First-principles data

In$_2$Al$_3$Sb$_5$ in I-4m2, tetragonal by PET-MAD-S 1.6 (machine-learned potential) → volume of the unit cell 631.9 Å³, number of formula units Z 2
Pb$_2$Mn$_7$O$_9$ in Imm2, orthorhombic by r²SCAN+U → cell volume V 549.7 Å³, number of formula units Z 2
Sc$_2$O$_2$Te in I4/mmm, tetragonal by r2SCAN → unit-cell volume (Z = 2) 162.3 Å³, volume per atom 16.23 Å³
NaSr$_4$Sb$_3$O$_{12}$ in P2$_1$/c, monoclinic by r2SCAN → conventional cell volume (40 atoms) 534.4 Å³